Computed values

Compound	Symmetry	Functional	Result
lithium manganese indium sulfide (LiMnIn4S8)	Cm	DFT-r2SCAN	mean atoms-in-molecules (AIM) charge on Li 0.89 e; mean atoms-in-molecules (AIM) charge on Mn 1.37 e; mean atoms-in-molecules (AIM) charge on In 1.44 e; mean atoms-in-molecules (AIM) charge on S -1.00 e
Ca-La-Al compound Ca3LaAl8	R3m	DFT-r2SCAN	mean atoms-in-molecules (AIM) charge on Ca 1.27 e; mean atoms-in-molecules (AIM) charge on La 1.09 e; mean atoms-in-molecules (AIM) charge on Al -0.61 e